DFT results

At the HSE06 + SOC level, electrons in K2CdPb (space group Cmcm) shows an absolute Seebeck coefficient S(T = 300 K) at doping level N = 1e+18 cm⁻³ of -477 μV K⁻¹, an absolute Seebeck coefficient S(T = 300 K) at doping level N = 1e+19 cm⁻³ of -284 μV K⁻¹, an absolute Seebeck coefficient S(T = 300 K) at doping level N = 1e+20 cm⁻³ of -114 μV K⁻¹ and an absolute Seebeck coefficient S(T = 300 K) at doping level N = 1e+21 cm⁻³ of -39 μV K⁻¹.
At the r2SCAN + SOC level, holes in Ba2RhTeO6 (space group R-3m) (remark: The undoped crystal's own electrons and holes change the coefficient by 10 μV/K or more up to 10¹⁸ per cm³ at 900 K, and the second set's often at heavier doping and lower temperature too. Those values hang on the gap, and on giving electrons and holes the same relaxation time. r2SCAN usually makes a gap too narrow. HSE06 gives these bands a gap of 1.47 eV) shows an absolute Seebeck coefficient S(T = 300 K) at doping level N = 1e+18 cm⁻³ of 407 μV K⁻¹, an absolute Seebeck coefficient S(T = 300 K) at doping level N = 1e+19 cm⁻³ of 218 μV K⁻¹ and an absolute Seebeck coefficient S(T = 300 K) at doping level N = 1e+20 cm⁻³ of 75 μV K⁻¹.
At the r2SCAN + SOC level, holes in Bi2(SeO3)3 (space group P21/c) (remark: The holes are so heavy that they may hop rather than move in bands, which the calculation assumes) shows an absolute Seebeck coefficient S(T = 300 K) at doping level N = 1e+18 cm⁻³ of 719 μV K⁻¹, an absolute Seebeck coefficient S(T = 300 K) at doping level N = 1e+19 cm⁻³ of 521 μV K⁻¹, an absolute Seebeck coefficient S(T = 300 K) at doping level N = 1e+20 cm⁻³ of 322 μV K⁻¹ and an absolute Seebeck coefficient S(T = 300 K) at doping level N = 1e+21 cm⁻³ of 122 μV K⁻¹.
At the r2SCAN + SOC level, CB electrons in monoclinic VHfAgO5 (space group C2/c) shows an absolute Seebeck coefficient S(T = 300 K) at doping level N = 1e+18 cm⁻³ of -569 μV K⁻¹, an absolute Seebeck coefficient S(T = 300 K) at doping level N = 1e+19 cm⁻³ of -373 μV K⁻¹, an absolute Seebeck coefficient S(T = 300 K) at doping level N = 1e+20 cm⁻³ of -195 μV K⁻¹ and an absolute Seebeck coefficient S(T = 300 K) at doping level N = 1e+21 cm⁻³ of -81 μV K⁻¹.